formula & symmetry & case & functional & result \\
\hline
Te$_2$SeO$_7$ & Pmn2$_1$ & - & r2SCAN and r2SCAN+rVV10 & refractive index for polarisation parallel to the a-axis 1.986; refractive index for light polarized along the b axis 2.011; refractive index for light polarized along the c axis 2.009 \\
Sc$_8$CO$_3$N$_3$(10$\bar{1}$1) surface & R$\bar{3}$m & terminated by 4 Sc over CON$_2$ & r2SCAN meta-GGA & work function φ 4.29 eV \\